Computed values

Task: estimate the r2SCAN+U result for Mn6VO12 in R-3.
Answer: N_3d(E_F) of Mn in states/(eV·Mn atom) 0.31, N_3d(E_F) of V in states/(eV·V atom) 0.21 and N_2p(E_F) of O in states/(eV·O atom) 0.29